Calculated properties

Formula  Symmetry  Case  Method  Remark  Result
Pb3Y4O12  P-1, No. 2  -  r2SCAN  -  average volume per atom 14.0 Å³ per atom
Hg2PCl2  C2/m, No. 12  -  r²SCAN+rVV10 and r²SCAN  -  effective LO phonon energy ħω_LO 15 meV
Sc5Ga2Al  I4/mcm, No. 140  -  r2SCAN  -  rigidity modulus 46.9 GPa; tensile modulus 116 GPa; Poisson's ratio (μ) 0.24; crystal density 3.82 g/cm³; bulk modulus B 72.7 GPa; elastic anisotropy (universal index) 0.82
HfZnGa  Imma, No. 74  -  r2SCAN  -  formation energy -0.41 eV atom⁻¹
cubic Laves phase SrRh2  -  -  r2SCAN  -  optical reflectivity R at 450 nm 55 %; optical reflectivity R at 550 nm 69 %; optical reflectivity R at 633 nm 68 %; optical reflectivity R at 650 nm 70 %
Ba2NpTaO6  C2/m, No. 12  -  r2SCAN  -  shortest Ta–O bond length 2.00 Å; shortest Np–O bond length 2.33 Å; shortest Ba–O bond length 2.75 Å
Y4RhBi  P21/m, No. 11  -  r2SCAN  metallic, and in good metals electrons carry most of the heat  B/G ratio 2.21; longitudinal sound velocity 3.63 km/s; shear wave velocity 1.93 km/s; mean sound velocity v_m 2.16 km/s; Debye temperature 211 K; theoretical minimum κ_L 0.45 W m-1 K-1
CsBeVSe3  Cmcm, No. 63  -  r²SCAN+rVV10  -  computed min. direct gap 0.39 eV
ZnCoP2O7  C2  -  r²SCAN+U  -  ΔE to next VB (same spin) 0.16 eV
LaFePdSb2  P21/m, No. 11  -  r2SCAN  -  N(E_F) with SOC 0.39 per eV per atom
CsTeSe3  P21/c, No. 14  hole self-trapping  r²SCAN+rVV10  no self-trapped carrier was found  stabilisation energy of the self-trapped state 0.00 eV
Ti3AuN  Pm-3m  +1% biaxial strain in the (001) plane  PET-OMat-S (machine-learned potential)  -  lowest ω_opt(Γ) (< 0 if imaginary) 120.7 1/cm
LaAuSn  P-6m2, No. 187  -  r2SCAN  -  N(E_F) with SOC 0.73 per eV per atom
La2YSi2  P4/mbm  -  r2SCAN  -  imaginary dielectric function ε_2 (interband only) at 0.5 eV 24; imaginary dielectric function ε_2 (interband only) at 0.75 eV 26; imaginary dielectric function ε_2 (interband only) at 1 eV 25; imaginary dielectric function ε_2 (interband only) at 1.25 eV 25; imaginary dielectric function ε_2 (interband only) at 1.5 eV 25; imaginary dielectric function ε_2 (interband only) at 2 eV 20
potassium oxalate  Pbam, No. 55  -  r2SCAN  -  constant-volume specific heat capacity at 298 K 0.815 J g⁻¹ K⁻¹
AgCuHgSiSe4  I-4, No. 82  mobile electrons  HSE06 + spin-orbit coupling  -  maximum power factor divided by relaxation time at room temperature 1.7 ×10¹⁰ W/(m K² s); maximum power factor divided by relaxation time at 600 K 8.0 ×10¹⁰ W/(m K² s); maximum power factor divided by relaxation time at 900 K 18 ×10¹⁰ W/(m K² s)